First-principles data

Li3Ti3V5Co8Si8 (#160) by r2SCAN -> G-modulus 119 GPa, E-modulus 294 GPa
Ca2AuZn2P3 (#194) by r2SCAN -> G-modulus 42 GPa, E-modulus 106 GPa
SrNiIn6 (#123) by r2SCAN -> G-modulus 25.2 GPa, E-modulus 65.5 GPa, Poisson's ratio (μ) 0.30, crystallographic density Dx 6.96 g cm⁻³, inverse volume compressibility 54.7 GPa, A^U 0.16
1T-HfTe2 by r2SCAN+rVV10 -> G-modulus 21 GPa, E-modulus 50 GPa
Sr2CrRuO8 (#119) by r2SCAN -> G-modulus 19 GPa, E-modulus 52 GPa
Ni9SiSb2 (#164) by r2SCAN -> G-modulus 83 GPa, E-modulus 218 GPa
Tutton salt Cs2Mn(SO4)2·6H2O by r2SCAN+U -> G-modulus 8.8 GPa, E-modulus 23.6 GPa, Poisson's ratio (μ) 0.34, crystallographic density Dx 2.78 g cm⁻³, inverse volume compressibility 24.8 GPa, A^U 0.80; vs measured: density = 2.763 g/cm³ (Tutton salt, X-ray density)
Mg5Pt4Sn (P4/mmm) by r2SCAN -> G-modulus 31.0 GPa, E-modulus 84.3 GPa, Poisson's ratio (μ) 0.36, crystallographic density Dx 9.99 g cm⁻³, inverse volume compressibility 98.2 GPa, A^U 2.8
Nb6FeAl (Pm-3) by r2SCAN -> G-modulus 81 GPa, E-modulus 209 GPa
Zr4PTe4 (#12) by r2SCAN+rVV10 -> G-modulus 43.0 GPa, E-modulus 105 GPa, Poisson's ratio (μ) 0.22, crystallographic density Dx 6.58 g cm⁻³, inverse volume compressibility 61.0 GPa, A^U 0.56
Ag40Au15Al (P1) by r2SCAN -> G-modulus 31 GPa, E-modulus 85 GPa
Au7Hg (#187) by r2SCAN -> G-modulus 17 GPa, E-modulus 48 GPa
BaPdIn6 (#123) by r2SCAN -> G-modulus 24.4 GPa, E-modulus 63.4 GPa, Poisson's ratio (μ) 0.30, crystallographic density Dx 7.28 g cm⁻³, inverse volume compressibility 52.4 GPa, A^U 0.06
Y7Sc (#225) by r2SCAN -> G-modulus 24.3 GPa, E-modulus 60.0 GPa, Poisson's ratio (μ) 0.24, crystallographic density Dx 4.22 g cm⁻³, inverse volume compressibility 38.1 GPa, A^U 1.3
GeS2 (#115) by r2SCAN+rVV10 -> G-modulus 17 GPa, E-modulus 44 GPa; vs measured: GeS2 (amorphous): shear modulus = 8.9 GPa, Young's modulus = 20 GPa
A-site-ordered perovskite DyCu3Mn4O12 by r2SCAN+U -> G-modulus 109 GPa, E-modulus 281 GPa, Poisson's ratio (μ) 0.29, crystallographic density Dx 6.66 g cm⁻³, inverse volume compressibility 222 GPa, A^U 0.01
Zn4BiSb7 (P21) by r2SCAN+rVV10 -> G-modulus 23 GPa, E-modulus 59 GPa
Sc6Ru5Ag (Immm) by r2SCAN -> G-modulus 57.3 GPa, E-modulus 151 GPa, Poisson's ratio (μ) 0.32, crystallographic density Dx 7.30 g cm⁻³, inverse volume compressibility 140 GPa, A^U 0.27
TiAgZnIn (#99) by r2SCAN -> G-modulus 46.1 GPa, E-modulus 120 GPa, Poisson's ratio (μ) 0.30, crystallographic density Dx 7.99 g cm⁻³, inverse volume compressibility 101 GPa, A^U 0.22
Ca4Sn3Ge (#25) by PBEsol -> G-modulus 27 GPa, E-modulus 67 GPa
MnFe14Ge (Cmmm) by r2SCAN -> G-modulus 64 GPa
Al16Ti7OsO40 (Fmm2) by r2SCAN -> G-modulus 100 GPa, E-modulus 258 GPa
orthorhombic K3SbS4 by r2SCAN+rVV10 -> G-modulus 5 GPa, E-modulus 15 GPa
SrPdGa2 (Cmcm) by r2SCAN -> G-modulus 24.4 GPa, E-modulus 64.0 GPa, Poisson's ratio (μ) 0.31, crystallographic density Dx 6.36 g cm⁻³, inverse volume compressibility 54.4 GPa, A^U 0.92
MoTcGe2Si2 (P21/c) by r2SCAN -> G-modulus 104 GPa, E-modulus 264 GPa
orthorhombic LaTiO3 (Pnma) by r2SCAN+U -> G-modulus 66 GPa, E-modulus 174 GPa
Ba4LaO5 (#79) by r2SCAN -> G-modulus 38.5 GPa, E-modulus 98.7 GPa, Poisson's ratio (μ) 0.28, crystallographic density Dx 6.29 g cm⁻³, inverse volume compressibility 75.0 GPa, A^U 0.04
BaMgGa2Sn2 (P-3m1) by r2SCAN -> G-modulus 21.2 GPa, E-modulus 54.2 GPa, Poisson's ratio (μ) 0.28, crystallographic density Dx 5.57 g cm⁻³, inverse volume compressibility 39.2 GPa, A^U 2.4
LiGeBS4 (#82) by r2SCAN -> G-modulus 26.1 GPa, E-modulus 65.9 GPa, Poisson's ratio (μ) 0.26, crystallographic density Dx 2.72 g cm⁻³, inverse volume compressibility 46.3 GPa, A^U 1.2
MnFe4 (#69) by r2SCAN -> G-modulus 46 GPa
Ti5Ge3 (#193) by PBEsol -> G-modulus 88 GPa, E-modulus 218 GPa
ZnInAlTe4 (I-4) by r2SCAN -> G-modulus 19 GPa, E-modulus 46 GPa